First-principles data

PbZr₃O₈ (I4̄2m); r2SCAN meta-GGA (remark: signs depend on the cell's orientation); electronic part of the linear electro-optic coefficient r41 0.19 pm/V; electronic part of the linear electro-optic coefficient r63 0.17 pm/V
chalcopyrite AgGaS₂; r2SCAN meta-GGA (remark: signs depend on the cell's orientation); electronic part of the linear electro-optic coefficient r41 -1.60 pm/V; electronic part of the linear electro-optic coefficient r63 -1.53 pm/V
Lu₃Y₁₃O₂₄ (P1); r2SCAN meta-GGA (remark: signs depend on the cell's orientation); electronic part of the linear electro-optic coefficient r11 0.02 pm/V; electronic part of the linear electro-optic coefficient r23 0.00 pm/V; electronic part of the linear electro-optic coefficient r43 -0.02 pm/V; electronic part of the linear electro-optic coefficient r32 -0.02 pm/V; electronic part of the linear electro-optic coefficient r33 0.00 pm/V; electronic part of the linear electro-optic coefficient r62 -0.01 pm/V
Al₂TeSe₂ (I4₁md); r²SCAN and r²SCAN+rVV10 (remark: signs depend on the cell's orientation); electronic part of the linear electro-optic coefficient r33 -0.57 pm/V; electronic part of the linear electro-optic coefficient r51 0.09 pm/V; electronic part of the linear electro-optic coefficient r13 0.09 pm/V
hexagonal CdSe; r²SCAN and r²SCAN+rVV10 (remark: signs depend on the cell's orientation); electronic part of the linear electro-optic coefficient r33 -3.05 pm/V; electronic part of the linear electro-optic coefficient r13 1.43 pm/V; electronic part of the linear electro-optic coefficient r51 1.41 pm/V
MgZnTe2 (R3m); r²SCAN and r²SCAN+rVV10 (remark: signs depend on the cell's orientation); electronic part of the linear electro-optic coefficient r33 -2.78 pm/V; electronic part of the linear electro-optic coefficient r22 2.60 pm/V; electronic part of the linear electro-optic coefficient r13 1.52 pm/V; electronic part of the linear electro-optic coefficient r51 1.58 pm/V
ZnS (P3m1); r2SCAN meta-GGA (remark: signs depend on the cell's orientation); electronic part of the linear electro-optic coefficient r33 -1.55 pm/V; electronic part of the linear electro-optic coefficient r22 0.83 pm/V; electronic part of the linear electro-optic coefficient r13 0.73 pm/V; electronic part of the linear electro-optic coefficient r51 0.73 pm/V
LaCuO3 (Ama2); r2SCAN meta-GGA (remark: signs depend on the cell's orientation); electronic part of the linear electro-optic coefficient r51 7.35 pm/V; electronic part of the linear electro-optic coefficient r33 6.69 pm/V; electronic part of the linear electro-optic coefficient r13 4.40 pm/V; electronic part of the linear electro-optic coefficient r42 1.47 pm/V; electronic part of the linear electro-optic coefficient r23 1.18 pm/V
CsTaB2O6 (Pmn21); r2SCAN meta-GGA (remark: signs depend on the cell's orientation); electronic part of the linear electro-optic coefficient r33 -0.24 pm/V; electronic part of the linear electro-optic coefficient r13 -0.08 pm/V; electronic part of the linear electro-optic coefficient r51 -0.08 pm/V; electronic part of the linear electro-optic coefficient r42 0.07 pm/V; electronic part of the linear electro-optic coefficient r23 0.07 pm/V
MgGa₂SiAs₄ (I4̄2m); r2SCAN meta-GGA (remark: signs depend on the cell's orientation); electronic part of the linear electro-optic coefficient r63 3.68 pm/V; electronic part of the linear electro-optic coefficient r41 3.56 pm/V
MgGe(SO4)3 (R3c); r2SCAN meta-GGA (remark: signs depend on the cell's orientation); electronic part of the linear electro-optic coefficient r33 -0.45 pm/V; electronic part of the linear electro-optic coefficient r51 -0.09 pm/V; electronic part of the linear electro-optic coefficient r22 -0.30 pm/V; electronic part of the linear electro-optic coefficient r13 -0.10 pm/V
SnB₄O₇ (Pmn2₁); r2SCAN meta-GGA (remark: signs depend on the cell's orientation); electronic part of the linear electro-optic coefficient r33 -0.17 pm/V; electronic part of the linear electro-optic coefficient r42 0.58 pm/V; electronic part of the linear electro-optic coefficient r13 0.50 pm/V; electronic part of the linear electro-optic coefficient r51 0.51 pm/V; electronic part of the linear electro-optic coefficient r23 0.57 pm/V